Simulation summary

Co3 Lu1 (R-3m) by r2SCANh => net magnetic moment 4.39 μB/formula unit
Be1 Br4 Cd1 (P-42c) by HSE06 => net magnetic moment 0.00 μB/formula unit
LiCuCo4O8 (F-43m) by r2SCAN => net magnetic moment 2.00 μB/formula unit
Cl4 Ga1 Hg1 (C2/m) by rev-vdW-DF2 => net magnetic moment 0.00 μB/formula unit
Co2RuSb4 (P21/c) by r2SCAN+rVV10 => net magnetic moment 0.08 μB/formula unit
As1 Be4 K1 Se3 (Amm2) by r2SCAN => net magnetic moment 0.00 μB/formula unit
Bi1 F6 Na1 (R-3) by r2SCAN+rVV10 => net magnetic moment 0.00 μB/formula unit
Au2 O7 Sr5 (C2/m) by r2SCAN => net magnetic moment 0.00 μB/formula unit
Hf2O (Pnnm) by r2SCAN => net magnetic moment 0.00 μB/formula unit
Al3 Ni2 U1 (P6/mmm) by r2SCAN => net magnetic moment 0.00 μB/formula unit
C1 Eu1 N2 (I4/mcm) by r2SCAN+rVV10 => net magnetic moment 7.0 μB/formula unit
alpha-YbH2 by r2SCAN => net magnetic moment 0.00 μB/formula unit
NaPd2Si2 (I4/mmm) by r2SCAN => net magnetic moment 0.00 μB/formula unit
Bi6 Ca1 Y5 (C2/m) by r2SCAN+rVV10 => net magnetic moment 0.00 μB/formula unit
Al9 Co2 Sr1 (P6/mmm) by r2SCAN => net magnetic moment 0.00 μB/formula unit
Be1 Li2 Sn1 Te4 (Pm) by r2SCAN+rVV10 => net magnetic moment 0.00 μB/formula unit
Ca2 S3 Y1 (P-3m1) by r2SCAN => net magnetic moment 0.00 μB/formula unit
Mn2SiO4 (Fd-3m) by r2SCAN+U => net magnetic moment 0.00 μB/formula unit
cubic BN by HSEsol => net magnetic moment 0.00 μB/formula unit
cobaltomenite (CoSeO3·2H2O) by r2SCAN+U => net magnetic moment 0.00 μB/formula unit
NiAg2Mn2O6 (R-3) by PBEsol+SOC (remark: not the ground state) => net magnetic moment 7.99 μB/formula unit
YP2O6F (Imma) by r2SCAN => net magnetic moment 0.00 μB/formula unit
inverse Heusler Mn2CoSb by PBEsol+SOC (remark: other calculations of this phase find no net moment) => net magnetic moment 4.00 μB/formula unit
Rh2 Sb2 Y1 (P4/nmm) by r2SCAN => net magnetic moment 0.36 μB/formula unit
Cs1 Ga1 Ge1 Te4 (C2) by r2SCAN+rVV10 => net magnetic moment 0.00 μB/formula unit
Co1 Mn1 Si4 (Pmmm) by r2SCAN => net magnetic moment 0.00 μB/formula unit
CrTiO5 (Cc) by r2SCAN+rVV10 => net magnetic moment 0.00 μB/formula unit
Fe3Ir2Pt4Ni3 (P2/m) by EV93 (remark: another spin order may be lower) => net magnetic moment 14.84 μB/formula unit
In4Nb7Mo5O24 (Cm) by r2SCAN (remark: the magnetic order is undecided) => net magnetic moment 1.00 μB/formula unit
Co4 Ir1 Ni3 (P2/m) by PBEsol+SOC (remark: another spin order may be lower) => net magnetic moment 8.73 μB/formula unit
Li2HgGeSe4 (Pna21) by r2SCAN+rVV10 => net magnetic moment 0.00 μB/formula unit
Al2 Mo3 Nb3 (R32) by r2SCAN => net magnetic moment 0.00 μB/formula unit